Computed values

- tetragonal BeAg2GeSe4 in No. 82: r²SCAN G 18 GPa, Young's modulus E 50 GPa
- trigonal cesium lead thulium bromide (CsPbTmBr6) in No. 149: r2SCAN+rVV10 ab-plane hole mass 5.5 m₀, effective hole mass along the crystallographic c axis 13 m₀
- La3Sn in Pm-3m: r²SCAN G 24.8 GPa, Young's modulus E 61.9 GPa, Poisson's ratio (μ) 0.25, density 6.92 g/cm3, bulk modulus of elasticity 41.0 GPa, universal elastic anisotropy (AU) 0.39
- rhombohedral barium hexafluoroplumbate(IV) in No. 166, in the BaMoF6 lattice: GGA-PBEsol lowest zone-center optical phonon frequency (negative if imaginary) -83.49 cm-1